DFT results

We ran r2SCAN meta-GGA on the (10-2) surface of AuAl (P21/c) and found that its work function is 4.57 eV.

We ran r2SCAN+rVV10 on amorphous (HfO2)0.648(SiO2)0.253(Y2O3)0.099 (remark: a learned potential made the glass) and found that its density is 7.06 g/cm³.

When Ti2O2(PO4) (C2/m) is calculated with HSE06 hybrid DFT, the calculated least direct gap is 2.15 eV.

We ran r2SCAN meta-GGA on Sr2Pd4As3Pb (P-4m2) (ε_biax = -1.5% in the (110) plane) and found that its lattice constant a is 4.471 Å, its lattice constant c is 10.49 Å, its density is 8.187 g/cm³, its mean distance to the nearest neighbour is 2.701 Å, its shortest distance from Pd to its first shell of neighbours is 2.443 Å and its longest distance from Pd to its first shell of neighbours is 2.713 Å.

We ran optPBE-vdW on Sc2Ti4O11 (C2/m) and found that its volume is 12.2 Å³/atom.

We ran r2SCAN with spin–orbit coupling on V4Cr3Pt (P4/mmm) and found that its orbital moments (spins along c, V) is -0.013 μB and its orbital moments (spins along a, V) is -0.011 μB.

When Al4GeO8 (C2/m) is calculated with GGA-PBEsol, the lowest optical phonon at the zone centre (negative if imaginary) is 166.8 cm⁻¹, the mean electronic relative permittivity is 3.261 and the long-wavelength refractive index (mean over directions) is 1.806.

When NbPt2 (Immm) is calculated with HSE06 hybrid DFT, the lowest optical phonon at the zone centre (negative if imaginary) is 107.8 cm⁻¹.

We ran r2SCAN with spin–orbit coupling on mobile holes (h⁺) in ZrSnTe4 (Cmc2_1) (remark: The undoped crystal's own electrons and holes change the coefficient by 10 μV/K or more up to 10¹⁹ per cm³ at 600 K and up to 10²⁰ at 900 K, and the second set's often at heavier doping and lower temperature too. Those values hang on the gap, and on giving electrons and holes the same relaxation time. r2SCAN usually makes a gap too narrow. HSE06 gives these bands a gap of 0.50 eV) and found that its Seebeck coefficient at 300 K (doping 1e+18 per cm³) is 372 μV/K, its Seebeck coefficient at 300 K (doping 1e+19 per cm³) is 192 μV/K, its Seebeck coefficient at 300 K (doping 1e+20 per cm³) is 64 μV/K and its Seebeck coefficient at 300 K (doping 1e+21 per cm³) is 24 μV/K.

We ran r2SCAN meta-GGA on NaSrTiReO6 (P4mm) and found that its shear modulus is 91 GPa and its Young's modulus is 232 GPa.

We ran HSE06 with spin–orbit coupling on mobile holes (h⁺) in LuSBr (Pmmn) and found that its Seebeck coefficient at 900 K (doping 1e+18 per cm³) is 667 μV/K, its Seebeck coefficient at 900 K (doping 1e+19 per cm³) is 470 μV/K, its Seebeck coefficient at 900 K (doping 1e+20 per cm³) is 280 μV/K and its Seebeck coefficient at 900 K (doping 1e+21 per cm³) is 132 μV/K.

When Ba5Sm8Mn4O21 (I4/m) (temperature: 600 K) is calculated with r2SCAN+U, the frequency below which heat is carried (50%) is 41 cm-1 and the frequency below which heat is carried (90%) is 241 cm-1.